Simulation summary

Compound; Symmetry; Case; Method; Energy of cleavage [J m⁻²]
C; R-3m; sheet, 5 layers; rev-vdW-DF2; 0.39